Simulation summary

| Crystal | Space group | Theory | Formation energy [eV/atom] |
|---|---|---|---|
| rhombohedral Ba$_{2}$La$_{2}$ZnW$_{2}$O$_{12}$ | R$\bar{3}$ | r²SCAN | -2.98 |